Computed values

Task: estimate the r2SCAN+rVV10 result for Pu2MnTl3Se6 [C2/m].
Answer: mean Bader charge (Tl) 0.55 e, mean Bader charge (Mn) 1.20 e, mean Bader charge (Pu) 1.75 e and mean Bader charge (Se) -1.06 e

Task: estimate the r2SCAN result for Zn2Cd2KP3 [R-3m].
Answer: volume 22.5 Å³/atom

Q: What does HSE06+D3(BJ) give for BaP2O4H4 [Ccce] (-0.5% uniaxial strain along [001])?
A: The calculated band gap is 6.56 eV.

Task: estimate the r2SCAN result for Al2Ru2LaB [P4/mmm].
Answer: formation energy -0.68 eV/atom

Q: What does r2SCAN give for AlTa4C3 MAX phase (at 300 K)?
A: The median speed (heat carriers along the best direction) is 1.6 km/s and the median lifetime (heat carriers along the best direction) is 48 ps.

Q: What does PBEsol give for AlInMgO4 [R3m] (+1% uniaxial strain along [0001])?
A: The lowest optical phonon at the zone centre (negative if imaginary) is 116.3 cm⁻¹, the mean lattice thermal conductivity at 300 K is 24.39 W/(m K), the lattice thermal conductivity across the c axis at 300 K is 27.93 W/(m K), the lattice thermal conductivity along the c axis at 300 K is 17.30 W/(m K) and the mean lattice thermal conductivity at 300 K with a single isotope of each element is 24.55 W/(m K).

Task: estimate the r2SCAN result for Al2Au6Ag [Amm2] (remark: metallic, and in good metals electrons carry most of the heat).
Answer: bulk over shear modulus 3.98, longitudinal sound speed 3.10 km/s, transverse sound speed 1.34 km/s, mean sound speed 1.52 km/s, Debye temperature 172 K and minimum lattice thermal conductivity 0.46 W/(m K)

Q: What does r2SCAN give for GaNi2La [R-3m]?
A: The absorption of a small sphere in water (400 to 700 nm) is 19 μm²/μm³ and the absorption of a small sphere in water (700 to 1350 nm) is 5.6 μm²/μm³.

Q: What does r2SCAN give for Mg4GeSi [P4/mmm]?
A: The rms displacement along one axis at 298 K (Mg) is 0.098 Å, the rms displacement along one axis at 298 K (Ge) is 0.082 Å and the rms displacement along one axis at 298 K (Si) is 0.083 Å.

Task: estimate the r2SCAN result for a WV3(210) slab [Pm-3n].
Answer: surface energy 2.81 J/m2

Q: What does r2SCAN+rVV10 give for Bi2Te2Se(0001) [R-3m] covered by PtCoO2(0001) [R-3m]?
A: The shortest distance across is 2.50 Å.

Q: What does TASK give for a (110)-cut slab of Na2KP (about 8 Å thick (on the ordered crystal's own axes), with Li for the outermost Na)?
A: The electron affinity is 0.79 eV.

Task: estimate the r2SCAN shifted to the HSE06 gap result for Cs2Ga2O7B2 [P2_1/c].
Answer: refractive index at 589 nm (along b) 1.64, refractive index at 589 nm (at 27° from c) 1.64 and refractive index at 589 nm (at 41° from a) 1.65

Q: What does r2SCAN+rVV10 give for P42/nmc ZrO2(100) on F-43m CdTe(110)?
A: The work of separation is 0.68 J/m², the shortest distance across is 2.23 Å and the interface dipole is -0.99 eV.

Q: What does r2SCAN give for Ca6N3HBr2 [P-3m1]?
A: The bulk modulus is 59 GPa.

Q: What does r2SCAN+rVV10 give for Ag3PSe4(010) [Pmn2_1] covered by Ca5P3O12F(11-20) [P6_3/m]?
A: The work of separation is 0.49 J/m², the shortest distance across is 2.37 Å and the interface dipole is -0.98 eV.

Task: estimate the PBEsol+D3 result for chalcopyrite CuBSe2 [I-42d].
Answer: volume 16.5 Å³/atom

Task: estimate the r2SCAN result for MgCuSn [F-43m].
Answer: vibrational free energy (50 K) 29 meV/atom, vibrational free energy (100 K) 25 meV/atom, vibrational free energy (200 K) 6 meV/atom, vibrational free energy (298 K) -25 meV/atom, vibrational free energy (600 K) -162 meV/atom and vibrational free energy (1000 K) -403 meV/atom

Task: estimate the PBEsol result for AgYNa2I6 [R3].
Answer: mean electron effective mass 1.17 m_e

Q: What does HSE06+SOC give for holes in HgRb2O2 [I4/mmm]?
A: The Seebeck coefficient at 600 K (doping 1e+18 per cm³) is 815 μV/K, the Seebeck coefficient at 600 K (doping 1e+19 per cm³) is 617 μV/K, the Seebeck coefficient at 600 K (doping 1e+20 per cm³) is 420 μV/K and the Seebeck coefficient at 600 K (doping 1e+21 per cm³) is 234 μV/K.

Task: estimate the HSE06 result for the O–vacancy complex (O_i–V_Si) in 4H-SiC (remark: v_Si–O_i(0) can rearrange into a lower defect; v_Si–O_i can rearrange into a lower defect; v_Si can rearrange into a lower defect).
Answer: binding energy (positive if they attract) (v_Si(0) + O_i(0) → v_Si–O_i(0)) 3.35 eV

Task: estimate the r2SCAN result for AlCuSiSe4 [I-4].
Answer: strongest infrared line 342 cm-1, strongest infrared line's intensity 689 km/mol, total infrared intensity 1991 km/mol and highest polar longitudinal frequency 436 cm-1

Q: What does r2SCAN give for Al12CuCo4 [C2/m]?
A: The mean Bader charge (Co) is -4.25 e, the mean Bader charge (Cu) is -1.27 e and the mean Bader charge (Al) is 1.52 e.

Q: What does HSE06 give for Sn2Sr3S7 [Pbam]?
A: The calculated least direct gap is 1.34 eV, the calculated band gap with spin-orbit coupling is 1.21 eV and the calculated least direct gap with spin-orbit coupling is 1.34 eV.